Simulation summary

r2SCAN run on KNbO₈P₂ [P2₁/c] finished: unit cell volume (48 atoms) = 720.0 Å³
r2SCAN run on CrO₆Pb₂W [Fm3̄m] finished: unit cell volume (Z = 4) = 494.3 Å³
rev-vdW-DF2 run on BeN₂Si [P6̄m2] finished: unit cell volume = 38.30 Å³, number of formula units Z = 1
r2SCAN+rVV10 run on CuI₃Pb [P6₃mc] finished: unit cell volume (Z = 2) = 356.4 Å³
r2SCAN run on NiTeZr [P3̄m1] finished: unit cell volume = 140.9 Å³, number of formula units Z = 2
PBEsol run on Si5CGe4 [R3m] finished: unit cell volume (hexagonal axes) = 569.3 Å³, number of formula units Z = 3
r2SCAN run on PtCuZn [P3m1] finished: unit cell volume = 40.20 Å³, number of formula units Z = 1, volume per atom = 13.40 Å³
OFR2 run on BeTe₄Zn₃ [P4̄m2] finished: unit cell volume = 211.1 Å³, number of formula units Z = 1